Calculated properties

| formula | symmetry | functional | remark | magnetic moment [μB/formula unit] |
|---|---|---|---|---|
| Ca2SnCl6 | R-3 | r2SCAN+rVV10 | - | 0.00 |
| Pd8VTi | P4/m | MS-PBEl | another spin order may be lower | 1.97 |
| Fe6Ga2C | P4/mmm | DFT (PBEsol) | - | 10.07 |
| SrPuO8Se2 | P-1 | r2SCAN+U | - | 2.00 |
| VICl | C2/m | r2SCAN+U+rVV10 | - | 0.00 |
| ZnCr2O2Cl4 | Cm | r2SCAN meta-GGA | the magnetic order is undecided | 6.00 |
| GeSO4 | Pnma | r2SCANh | - | 0.00 |
| MgSiF6 | Fm-3m | DFT (PBE) | - | 0.00 |